First-principles data

CoPt2Te6 (P-31m) was studied in r2SCAN+rVV10, where its energy above the convex hull equals 0.0 meV atom⁻¹, its crystal binding energy relative to isolated atoms equals 3.94 eV/atom, its DOS(EF) equals 0.19 per eV per atom, its bare Sommerfeld coefficient equals 3.96 mJ/(mol K²), its mass per unit volume equals 9.28 g cm⁻³ and its SOC-corrected formation energy equals -0.341 eV/atom.
Within PBEsol+DMFT, the (100) CaFe2SiP surface (I4mm) (5.8 Å film) is found to have an electronic specific heat coefficient of 74.40 mJ/(mol K²).
Ni4AlSi3 (R3) was studied in r2SCAN meta-GGA, where its energy above the convex hull equals 39 meV atom⁻¹, its crystal binding energy relative to isolated atoms equals 5.02 eV/atom, its DOS(EF) equals 0.24 per eV per atom, its bare Sommerfeld coefficient equals 4.56 mJ/(mol K²) and its mass per unit volume equals 6.39 g cm⁻³.
Within PBEsol+DMFT, LaCo2Al2B (P4/mmm) is found to have an electronic specific heat coefficient of 33.696 mJ/(mol K²).
Ti2MoIn (P4/mmm) was studied in r2SCAN meta-GGA, where its energy above the convex hull equals 0.0 meV atom⁻¹, its crystal binding energy relative to isolated atoms equals 4.64 eV/atom, its DOS(EF) equals 0.66 per eV per atom, its bare Sommerfeld coefficient equals 6.24 mJ/(mol K²) and its mass per unit volume equals 7.32 g cm⁻³.
Within r2SCAN+rVV10, IrV5Te12 (Cm) is found to have an energy above the convex hull of 101 meV atom⁻¹, a crystal binding energy relative to isolated atoms of 3.87 eV/atom, a DOS(EF) of 0.34 per eV per atom, a bare Sommerfeld coefficient of 14.6 mJ/(mol K²), a mass per unit volume of 7.00 g cm⁻³ and a SOC-corrected formation energy of -0.408 eV/atom.
titanium ditelluride (TiTe2) (P6_3/mmc) was studied in PBEsol+DMFT, where its electronic specific heat coefficient equals 2.508 mJ/(mol K²).
Within r2SCAN meta-GGA, Fe2PdSe4 (C2/m) is found to have an energy above the convex hull of 82 meV atom⁻¹, a crystal binding energy relative to isolated atoms of 3.68 eV/atom, a DOS(EF) of 0.61 per eV per atom, a bare Sommerfeld coefficient of 10.01 mJ/(mol K²) and a mass per unit volume of 6.64 g cm⁻³.